DFT results

Compound, Space group, Functional, Result
Bi2In4S9, P-3c1, DFT (r2SCAN), highest phonon frequency 320 cm-1; mean phonon frequency 169 cm-1; Debye temperature of the mean phonon frequency 324 K; widest phonon gap 0 cm-1; zero point energy 31.4 meV/atom; isochoric specific heat at 298 K 0.300 J/(g K)
BiCuW2O8, P-1, DFT (r2SCAN), electron mass (at 16° from [1−10]) 1.1 m_e; electron mass (at 14° from [11−1]) 1.3 m_e; electron mass (at 14° from [111]) 3.4 m_e
Bi₂Ir₂O₇, "P2₁, #4", DFT (r2SCAN), volume 12.7 Å³ per atom
WCrP₂, "Pmc2₁, #26", DFT (r2SCAN), mean Bader charge (W) 0.90 e; mean Bader charge (Cr) 0.93 e; mean Bader charge (P) -0.92 e